First-principles data

Crystal	Symmetry	Theory	Remark	Result	lab value
BaCu4VO(PO4)4	P4212	r2SCAN+U	-	formation energy relative to the convex hull 0.0 meV per atom; density 4.24 g/cm^3	-
AgSrGe3	I4mm, #107	r²SCAN	-	shear elastic modulus 23.3 GPa; E 62.3 GPa; Poisson coefficient 0.34; density 6.25 g/cm^3; bulk modulus 64.0 GPa; A^U 0.79	-
SnIn2Ag6Sb	P-6m2, #187	GAM	-	theoretical energy band gap 0.0 eV	-
PrScPt4	F-43m	r²SCAN	4f moments left out	magnetic moment 0.0 μB/atom	-
AlPt2ScSr	I-4m2, #119	r²SCAN	-	absolute value of eQV_zz/h at the scandium nucleus 15.9 MHz; frequency of the uppermost Sc NQR line 3.40 MHz; electric field gradient Vzz at Al 0.56 ×10²¹ V/m²; quadrupole asymmetry parameter for aluminum 0.00; absolute value of eQV_zz/h at the aluminum nucleus 1.99 MHz; frequency of the uppermost Al NQR line 0.597 MHz	-
HfGeTe4	Cmc21, #36	HSE06+D3	-	E_f -0.6 eV/atom	-
C11H7ClFN3O	P-1, #2	r2SCAN+rVV10	-	2p-projected electron count per C site in the occupied bands 2.6; occupied C 2p band centre relative to the VBM -5.12 eV; 1s-projected electron count per H site in the occupied bands 0.7; occupied H 1s band centre relative to the VBM -6.24 eV; 2p-projected electron count per O site in the occupied bands 4.6; occupied O 2p band centre relative to the VBM -3.06 eV	-
trigonal CaIr2P2(10-10) covered by orthorhombic BeSiN2(010)	-	r2SCAN+rVV10 with HSE06 band edges	-	barrier height for holes going from BeSiN2 to CaIr2P2 -2.08 eV; barrier height for electrons going from CaIr2P2 to BeSiN2 3.75 eV	-
Nb2ScC3	Pnma, #62	r²SCAN	-	3d-projected electron count per Sc site in the occupied bands 1.9; 4d-projected electron count per Nb site in the occupied bands 3.8; 2p-projected electron count per C site in the occupied bands 3.3; centroid of the occupied C 2p PDOS (EF = 0) -3.53 eV	-
cubic Au(110) deposited on cubic ZnSe(110)	-	r2SCAN+rVV10 with HSE06 band edges	this method failed a lab check: a barrier's change between two metals on one substrate	Ec − EF at the interface 1.17 eV; EF − Ev at the interface 1.17 eV	Au on ZnSe: Schottky barrier for electrons 1.36 eV (300 K, vacuum cleaved, photoresponse), Schottky barrier for holes 1.34 eV (interface Fermi level above valence-band maximum)
monolayer PtO2 stacked on monolayer CdI2	-	r2SCAN+rVV10	-	interface binding energy 13.0 meV/Å²; van der Waals gap 3.17 Å; interfacial dipole shift 0.179 eV	-
tetragonal BaMoO4(001) covered by cubic Si(100)	-	r2SCAN+rVV10 with HSE06 band edges	-	barrier height for holes going from Si to BaMoO4 4.25 eV; barrier height for electrons going from BaMoO4 to Si -0.16 eV	-
C31H34Co3O6P3	P1, #1	r2SCAN+rVV10	-	formation energy relative to the convex hull 220 meV per atom; cohesive energy of the solid 4.88 eV/atom; density 1.61 g/cm^3	-
trigonal potassium fluorogermanate	-	r²SCAN	-	B/G 2.05; longitudinal sound velocity vL 4.01 km s⁻¹; transverse elastic wave velocity vt 2.18 km s⁻¹; average elastic wave velocity vm 2.43 km s⁻¹; θD 301 K; amorphous limit of the lattice thermal conductivity 0.80 W/(m K)	-
InPtHf	P-62c, #190	r²SCAN	-	unscreened intraband plasma energy 1.56 eV; smallest principal Drude plasma energy ħω_p 0.95 eV; lowest-energy plasmon 13.60 eV; solar absorptance of an opaque sample 47 %; luminous transmittance T_lum for a 10 nm thin film 17 %; spectral width of the hyperbolic regime 0.00 eV	-
Mg2Pd4InSb	R-3m	r²SCAN	-	N(EF) with SOC 0.33 per eV per atom	-